First-principles data

Mn3Co4Pb in I4/mmm by PET-OMat-S (machine-learned potential) → bulk elastic modulus 168 GPa
Y3Pd3Cu in Imm2 by r²SCAN → bulk elastic modulus 91 GPa
Mn3Rh4Al in Pmmm by r²SCAN → bulk elastic modulus 185 GPa
Au2Sn in Fm-3m by PET-OMat-S (machine-learned potential) → bulk elastic modulus 69 GPa
MnNi5Ga4 in P4/mmm by PET-OMat-S (machine-learned potential) → bulk elastic modulus 145 GPa
wurtzite beryllium monoxide in P63mc by r²SCAN → bulk elastic modulus 225 GPa [expt.: bulk modulus = 212 GPa (bromellite, wurtzite, assuming K' = 4)]
NiRh4Ir4 in I4/mmm by r²SCAN → bulk elastic modulus 311 GPa
MgAlVO4 in P4122 by r²SCAN → bulk elastic modulus 192 GPa
LaRhBi in P-62m by r²SCAN → bulk elastic modulus 92 GPa
BaTaRhO6 in P312 by MACE-MPA-0 (machine-learned potential) → bulk elastic modulus 79 GPa
Ti4PbC3 in P63/mmc by r²SCAN → bulk elastic modulus 175 GPa
Ba3AlP3 in Cmce by r2SCAN+rVV10 → bulk elastic modulus 45 GPa